DFT results

* PdCl (palladium monochloride) (Cmcm): optB86b-vdW magnetic moment 0.00 μB/formula unit
* CaNi2O3 (Immm): DFT-r2SCAN magnetic moment 0.00 μB/formula unit
* KCuF4 (P21/m): DFT-r2SCAN magnetic moment 0.00 μB/formula unit
* C14 LaOs2: rVV10 magnetic moment 0.00 μB/formula unit
* NaCaPt6Au2B2 (P6/mmm): DFT-r2SCAN magnetic moment 0.00 μB/formula unit
* HfP2S6 (Fdd2): vdW-DF3-opt2 magnetic moment 0.00 μB/formula unit
* VZn3 (Fmmm): DFT-r2SCAN (remark: another spin order may be lower) magnetic moment 2.43 μB/formula unit
* TiCrNi6 (Pmm2): DFT-r2SCAN magnetic moment 0.00 μB/formula unit
* Sr2LaMn3O7 (Pmmm): PBE+U (remark: another spin order may be lower) magnetic moment 13.38 μB/formula unit
* Cr2(SO4)3 (chromium(III) sulfate) (R-3): r²SCAN+D3 (remark: D3 may have made this false; in its own antiferromagnetic order) magnetic moment 0.00 μB/formula unit
* K2NaNpO4 (P2/m): DFT-r2SCAN magnetic moment 2.0 μB/formula unit
* NiAs-type BaO (P63/mmc): DFT-r2SCAN magnetic moment 0.00 μB/formula unit
* HfTi2C3 (P-3m1): DFT-r2SCAN magnetic moment 0.00 μB/formula unit
* Sc11Ga20TcO48 (P1): DFT-r2SCAN magnetic moment 2.00 μB/formula unit
* Yb3O4Br (Cmcm): DFT-r2SCAN magnetic moment 3.00 μB/formula unit
* VPd4Zn (P4/mmm): DFT-r2SCAN magnetic moment 0.00 μB/formula unit
* stannite-type CuMn2InSe4 (I-42m): vdW-DF-C09 magnetic moment 0.00 μB/formula unit
* Ga3VO6 (Pna21): r²SCAN+U magnetic moment 0.00 μB/formula unit
* Cs2KSbF6 (Fm-3m): DFT-r2SCAN magnetic moment 0.00 μB/formula unit
* Tl2CaMnBr6 (R-3): r²SCAN+U+rVV10 magnetic moment 0.00 μB/formula unit
* Na3AuGe5 (P-62m): r²SCAN+rVV10 magnetic moment 0.00 μB/formula unit
* RaSrCaFeS6 (F-43m): DFT-HSE06 (remark: another spin order may be lower) magnetic moment 4.03 μB/formula unit
* Nb2MnCo3 (P63/mmc): WC (remark: other calculations of this phase find no net moment) magnetic moment 1.34 μB/formula unit
* K3Cu3As2 (R-3m): DFT-r2SCAN magnetic moment 0.00 μB/formula unit
* SrRhAg2F8 (I-4m2): DFT-HSE06 (remark: another spin order may be lower) magnetic moment 1.00 μB/formula unit
* L21 Co2MnGa: LAK magnetic moment 5.34 μB/formula unit
* KAu3Te2 (P-3m1): r²SCAN+rVV10 magnetic moment 0.00 μB/formula unit
* ZnMoF6 (C2/m): DFT (LDA) (remark: other calculations of this phase find no net moment) magnetic moment 2.0 μB/formula unit
* La3Co2O9 (Cc): r²SCAN+U magnetic moment 0.00 μB/formula unit
* Au2MnGe (Pmma): DFT-r2SCAN magnetic moment 0.00 μB/formula unit
* MgTiIr2Sb2 (I-42d): DFT-r2SCAN magnetic moment 0.00 μB/formula unit
* Rb2Mg7Te8 (P-4m2): r²SCAN+rVV10 magnetic moment 0.00 μB/formula unit